compound	symmetry	case	method	remark	result
AlLaTe3	C2/m	-	r²SCAN+rVV10	-	band gap pressure coefficient -49.9 meV/GPa; computed V(dE_g/dV) 2.07 eV; computed volume deformation potential of the minimum direct band gap 2.11 eV; hydrostatic bulk modulus 41.5 GPa
LaPdGe	I41md	-	r2SCAN meta-GGA	-	bulk modulus B_0 94 GPa
NiPd2As4	C2/m	-	r2SCAN meta-GGA	-	electronic DOS at the Fermi energy 0.38 per eV per atom
NaGeNbO5	P21/c	600 K	r2SCAN meta-GGA	-	size of cubic forces relative to harmonic forces in per cent for classical thermal motion 21; percent of heat-carrying phonon scattering due to four-phonon processes 19; percentage of κ_lat carried by phonon coherences 52
PtTeSe/Mo0.25W0.75S2 vdW heterojunction	-	-	r²SCAN+rVV10 with HSE06 band edges	-	CBO (PtTeSe − Mo0.25W0.75S2) -0.585 eV
GaBr2I	P-1	at p = 6 GPa	PET-MAD-S 1.6+D3(BJ) (machine-learned potential)	without LO-TO splitting	highest-frequency Γ mode without LO–TO splitting 329 1/cm
F-43m CuCl(110) on P-4m2 Si3Ge(112) [diamond structure (110)]	-	-	HSE06 hybrid DFT	this method missed its lab check	VBO (CuCl − Si3Ge) -0.95 eV; CBO (CuCl − Si3Ge) 0.57 eV
ordered Mg0.75Zn0.25O	P-43m	-	r2SCAN meta-GGA	-	√⟨u²⟩ per Cartesian component for Mg at 298 K 0.077 Å; √⟨u²⟩ per Cartesian component for Zn at 298 K 0.080 Å; √⟨u²⟩ per Cartesian component for O at 298 K 0.079 Å